DFT results

Within SevenNet-0 (machine-learned potential), tetragonal BaAl$_2$SnO$_6$ [P4/mmm, no. 123] is found to have a unit cell volume (10 atoms) of 112.3 Å³.

Within r²SCAN+D3(BJ), tetragonal Bi$_2$OS$_2$ [P4/nmm, no. 129] is found to have a volume of the unit cell of 216.5 Å³ and a number of formula units Z of 2.

Within HSEsol, trigonal Li$_2$Mg$_3$Te$_4$ [P$\bar{3}$m1, no. 164] is found to have a conventional cell volume of 218.1 Å³ and a number of atoms in the cell of 9.

monoclinic ordered ZnS$_{0.25}$Se$_{0.375}$Te$_{0.375}$ [Pm, no. 6] was studied in PET-MAD-S 1.6 (machine-learned potential), where its cell volume (16 atoms) equals 384.4 Å³.